DFT results

TaNbN2 in P-3m1 by PET-OMAD-S (machine-learned potential) => unit cell volume (4 atoms) 42.68 Å³, volume per atom 10.67 Å³
Mo3WN4 in Fmm2 by DFT-r2SCAN => cell volume 640.4 Å³, number of formula units Z 8, volume per atom 10.01 Å³
CsGeI2Br in Pmmm by PBEsol+D3(BJ) => volume of the conventional unit cell (Z = 1) 177.3 Å³
La3Ge2IBr2 in C2/m by r²SCAN+rVV10 => unit cell volume 989.1 Å³, number of formula units Z 4, volume per atom 30.91 Å³
Y4PSbBi2 in P2/m by DFT-HSE06 => unit cell volume 228.8 Å³, number of atoms in the cell 8
titanium disilicide in P21/m by PET-OMat-S (machine-learned potential) => volume of the conventional unit cell (6 atoms) 86.37 Å³
Mn5Ni in Amm2 by DFT-PBEsol => cell volume V 123.3 Å³, number of formula units Z 2
Au4Cu in I4/mmm by DFT-r2SCAN => unit cell volume 163.3 Å³, number of atoms in the cell 10, volume per atom 16.33 Å³
face-centered cubic nickel by DFT-r2SCAN => cell volume (4 atoms) 42.14 Å³
Sr2LaScO5 in P21/c by DFT-r2SCAN => conventional cell volume 587.9 Å³, number of atoms in the cell 36, volume per atom 16.33 Å³
BiSrBa3Sb in Imm2 by SevenNet-0 (machine-learned potential) => unit cell volume 524.8 Å³, number of atoms in the cell 12
GeSi5 in P3m1 by DFT-PBEsol => conventional cell volume (Z = 1) 122.7 Å³
SiO2 in I41/amd by PET-OMAD-S+D3(BJ) (machine-learned potential) => volume of the unit cell 102.1 Å³, number of formula units Z 4
Li2PbNb2O7 in I4/mmm by DFT-PBEsol => unit cell volume (24 atoms) 281.9 Å³, volume per atom 11.75 Å³
LaSiAl in P63/mmc by DFT-PBEsol => cell volume V 133.5 Å³, number of atoms in the cell 6
Ti2CdZnMg2O8 in Imm2 by r²SCAN+D3(BJ)-ATM => unit cell volume (28 atoms) 312.3 Å³
rock-salt ScN in Fm-3m by optB88-vdW => volume of the conventional unit cell 91.23 Å³, number of formula units Z 4
NiMoGe2 in P4mm by DFT-r2SCAN => volume of the conventional unit cell (4 atoms) 61.64 Å³
Hf2GeN4 in I-42d by MS-PBEl => unit cell volume 356.5 Å³, number of formula units Z 4
In11Sb3O24 in P1 by DFT-r2SCAN => unit cell volume 465.9 Å³, number of formula units Z 1, volume per atom 12.26 Å³
GaPdO2 in R-3m by r²SCANh => unit cell volume (hexagonal axes) 134.0 Å³, number of formula units Z 3
MnFeOF4 in C2/c by r²SCAN+U => unit cell volume (28 atoms) 328.2 Å³
Mn2Ca3B10 in P2/m by DFT-r2SCAN => volume of the unit cell 155.2 Å³, number of atoms in the cell 15, volume per atom 10.35 Å³
Al2PdPt2Zr3Mg in Amm2 by PET-OMat-S (machine-learned potential) => cell volume 329.7 Å³, number of atoms in the cell 18, volume per atom 18.32 Å³
CsCl-type HgLi by MS2 => unit cell volume (2 atoms) 34.84 Å³
FeWZr in Cmcm by DFT-PBE => conventional cell volume (24 atoms) 393.8 Å³, volume per atom 16.41 Å³
Ba6PtAu5 in Cmmm by DFT-r2SCAN => cell volume V (24 atoms) 743.3 Å³, volume per atom 30.97 Å³
Na2HgMnI6 in R3 by r²SCAN+U+rVV10 => volume of the conventional unit cell (hexagonal axes, Z = 3) 1073 Å³, volume per atom 35.77 Å³
PbNi4Tb in F-43m by DFT-r2SCAN => unit cell volume 352.8 Å³, number of formula units Z 4
Ti2CO2 in C2/c by r²SCAN+rVV10 => unit cell volume (Z = 4) 212.0 Å³, volume per atom 10.60 Å³
ZnSiS3 in R-3 by rVV10 => volume of the unit cell (hexagonal axes) 559.9 Å³, number of atoms in the cell 30
bismuth(I) iodide in Fm-3m by r²SCAN+D3(BJ) => volume of the unit cell 296.7 Å³, number of formula units Z 4